{"formula": "CsCuO", "sg": "I4/mmm", "xc": "HSE", "calculated band gap [eV]": 2.5}
{"formula": "Al3NAs2", "sg": "P-3m1", "xc": "HSEsol", "calculated band gap [eV]": 0.0}
{"formula": "ScZr2Co2", "sg": "P4/mbm", "xc": "r²SCAN", "plasma frequency [eV]": 2.26, "rms Fermi velocity [×10⁵ m/s]": 1.92, "resistivity times mean free path [×10⁻¹⁶ Ω m²]": 20.4, "lowest plasma frequency [eV]": 1.96, "highest plasma frequency [eV]": 2.77, "resistivity times mean free path along best axis [×10⁻¹⁶ Ω m²]": 13.8}
{"formula": "BaSnS3", "sg": "Pnma", "xc": "HSE", "calculated band gap [eV]": 1.7}